Computed values

Q: What does DFT-r2SCAN give for Zn₆CuPt₅ (P2/m)?
A: The energy above hull is 0.0 meV/atom, the cohesive energy is 3.98 eV/atom, the states at Fermi level is 0.20 per eV per atom, the unenhanced Sommerfeld coefficient is 5.8 mJ/(mol K²), the density is 14.19 g/cm³ and the formation energy with spin-orbit coupling is -0.527 eV/atom.

Task: estimate the DFT-r2SCAN result for Hf₄CNS₂ (P-3m1).
Answer: energy above hull 79 meV/atom, cohesive energy 7.04 eV/atom, states at Fermi level 0.33 per eV per atom, unenhanced Sommerfeld coefficient 6.16 mJ/(mol K²), density 11.42 g/cm³ and formation energy with spin-orbit coupling -1.563 eV/atom

Q: What does DFT-r2SCAN give for Pt₂LaSr₃ (C2/m)?
A: The energy above hull is 29 meV/atom, the cohesive energy is 4.22 eV/atom, the states at Fermi level is 0.56 per eV per atom, the unenhanced Sommerfeld coefficient is 7.86 mJ/(mol K²), the density is 6.06 g/cm³ and the formation energy with spin-orbit coupling is -0.742 eV/atom.

Q: What does DFT-r2SCAN give for VCoPt14 (P4/mmm)?
A: The energy above hull is 20 meV/atom, the cohesive energy is 5.74 eV/atom, the states at Fermi level is 1.16 per eV per atom, the unenhanced Sommerfeld coefficient is 43.7 mJ/(mol K²), the density is 19.73 g/cm³ and the formation energy with spin-orbit coupling is -0.172 eV/atom.

Task: estimate the DFT-r2SCAN result for MgPt5Bi (P4/mmm).
Answer: energy above hull 44 meV/atom, cohesive energy 5.03 eV/atom, states at Fermi level 0.43 per eV per atom, unenhanced Sommerfeld coefficient 7.14 mJ/(mol K²), density 16.3 g/cm³ and formation energy with spin-orbit coupling -0.338 eV/atom

Q: What does r2SCAN+U+rVV10 give for CuRuO4 (I41/a)?
A: The energy above hull is 153 meV/atom, the states at Fermi level is 0.33 per eV per atom, the unenhanced Sommerfeld coefficient is 4.74 mJ/(mol K²) and the density is 5.56 g/cm³.

Q: What does DFT-r2SCAN give for SnAlPt₄Sc₂ (Amm2)?
A: The energy above hull is 87 meV/atom, the cohesive energy is 5.78 eV/atom, the states at Fermi level is 0.31 per eV per atom, the unenhanced Sommerfeld coefficient is 5.92 mJ/(mol K²), the density is 12.02 g/cm³ and the formation energy with spin-orbit coupling is -1.045 eV/atom.

Task: estimate the DFT-r2SCAN result for Au₃IrLa₂Ge₄ (P4mm).
Answer: energy above hull 0.0 meV/atom, cohesive energy 4.81 eV/atom, states at Fermi level 0.33 per eV per atom, unenhanced Sommerfeld coefficient 7.8 mJ/(mol K²), density 10.99 g/cm³ and formation energy with spin-orbit coupling -0.747 eV/atom

Task: estimate the DFT-r2SCAN result for Zn₂Mg₂Sc₃ (C2/m).
Answer: energy above hull 64 meV/atom, cohesive energy 2.82 eV/atom, states at Fermi level 0.84 per eV per atom, unenhanced Sommerfeld coefficient 13.86 mJ/(mol K²) and density 3.66 g/cm³

Q: What does DFT-r2SCAN give for U₄C₂N (R-3m)?
A: The energy above hull is 11 meV/atom, the cohesive energy is 6.59 eV/atom, the states at Fermi level is 1.11 per eV per atom, the unenhanced Sommerfeld coefficient is 18.20 mJ/(mol K²), the density is 15 g/cm³ and the formation energy with spin-orbit coupling is -0.645 eV/atom.

Q: What does r2SCAN+rVV10 give for La₂KS₃ (P6₃/mmc)?
A: The energy above hull is 27 meV/atom, the cohesive energy is 5.37 eV/atom, the states at Fermi level is 0.29 per eV per atom, the unenhanced Sommerfeld coefficient is 4.08 mJ/(mol K²) and the density is 4.17 g/cm³.

Task: estimate the r2SCAN+rVV10 result for Th₅GeSb₄ (I4/m).
Answer: energy above hull 9 meV/atom, cohesive energy 5.76 eV/atom, states at Fermi level 0.65 per eV per atom, unenhanced Sommerfeld coefficient 15.4 mJ/(mol K²), density 9.14 g/cm³ and formation energy with spin-orbit coupling -1.068 eV/atom

Task: estimate the DFT-r2SCAN result for Pd3Pt2In4 (C2/m).
Answer: energy above hull 87 meV/atom, cohesive energy 4.21 eV/atom, states at Fermi level 0.28 per eV per atom, unenhanced Sommerfeld coefficient 5.85 mJ/(mol K²), density 12.46 g/cm³ and formation energy with spin-orbit coupling -0.498 eV/atom

Q: What does DFT-r2SCAN give for ZnAu₃Ag₇ (P3m1)?
A: The energy above hull is 87 meV/atom, the cohesive energy is 2.90 eV/atom, the states at Fermi level is 0.21 per eV per atom, the unenhanced Sommerfeld coefficient is 5.5 mJ/(mol K²), the density is 11.85 g/cm³ and the formation energy with spin-orbit coupling is -0.003 eV/atom.

Q: What does DFT-r2SCAN give for Ru₅Zr₂B₄ (Pbam)?
A: The energy above hull is 0.0 meV/atom, the cohesive energy is 6.75 eV/atom, the states at Fermi level is 0.36 per eV per atom, the unenhanced Sommerfeld coefficient is 9.3 mJ/(mol K²) and the density is 9.28 g/cm³.

Q: What does DFT-r2SCAN give for Ta₂ZrC₃ (Immm)?
A: The energy above hull is 11 meV/atom, the cohesive energy is 8.22 eV/atom, the states at Fermi level is 0.27 per eV per atom, the unenhanced Sommerfeld coefficient is 3.90 mJ/(mol K²), the density is 11.6 g/cm³ and the formation energy with spin-orbit coupling is -0.811 eV/atom.

Task: estimate the DFT-r2SCAN result for Ti2Co3Ge (P63/mmc).
Answer: energy above hull 123 meV/atom, cohesive energy 4.92 eV/atom, states at Fermi level 0.90 per eV per atom, unenhanced Sommerfeld coefficient 12.78 mJ/(mol K²) and density 7.64 g/cm³

Q: What does DFT-r2SCAN give for NiCo₃Si₄ (R3)?
A: The energy above hull is 13 meV/atom, the cohesive energy is 5.15 eV/atom, the states at Fermi level is 0.41 per eV per atom, the unenhanced Sommerfeld coefficient is 7.68 mJ/(mol K²) and the density is 6.79 g/cm³.

Task: estimate the DFT-r2SCAN result for Zn₂PdBa₈ (C2/m).
Answer: energy above hull 76 meV/atom, cohesive energy 2.26 eV/atom, states at Fermi level 0.84 per eV per atom, unenhanced Sommerfeld coefficient 21.9 mJ/(mol K²) and density 4.62 g/cm³

Q: What does r2SCAN+rVV10 give for Cs3Sc2PaSe6 (C2/m)?
A: The energy above hull is 12 meV/atom, the cohesive energy is 4.57 eV/atom, the states at Fermi level is 0.51 per eV per atom, the unenhanced Sommerfeld coefficient is 14.4 mJ/(mol K²), the density is 5.49 g/cm³ and the formation energy with spin-orbit coupling is -1.752 eV/atom.

Q: What does DFT-r2SCAN give for Zr2Mn2Si2C (C2/m)?
A: The energy above hull is 65 meV/atom, the cohesive energy is 5.63 eV/atom, the states at Fermi level is 0.44 per eV per atom, the unenhanced Sommerfeld coefficient is 7.28 mJ/(mol K²) and the density is 6.06 g/cm³.

Q: What does DFT-r2SCAN give for LaYScZn (P4mm)?
A: The energy above hull is 53 meV/atom, the cohesive energy is 3.55 eV/atom, the states at Fermi level is 0.68 per eV per atom, the unenhanced Sommerfeld coefficient is 6.44 mJ/(mol K²) and the density is 5.27 g/cm³.

Q: What does DFT-r2SCAN give for Al₂Pd₈Nb (C2/m)?
A: The energy above hull is 46 meV/atom, the cohesive energy is 4.80 eV/atom, the states at Fermi level is 0.47 per eV per atom, the unenhanced Sommerfeld coefficient is 12.1 mJ/(mol K²) and the density is 10.15 g/cm³.

Task: estimate the DFT-r2SCAN result for Pd₁₂TiSb₃ (P4/mmm).
Answer: energy above hull 58 meV/atom, cohesive energy 4.27 eV/atom, states at Fermi level 0.65 per eV per atom, unenhanced Sommerfeld coefficient 24.6 mJ/(mol K²), density 11.04 g/cm³ and formation energy with spin-orbit coupling -0.423 eV/atom